First-principles data

HfZr2SiO8 in #12 / DFT (PBEsol) / volume of the unit cell: 271.6 Å³ / number of formula units Z: 2
Fe2OSe in #166 / vdW-DF (remark: not the ground state) / conventional cell volume (hexagonal axes): 170.4 Å³ / number of formula units Z: 3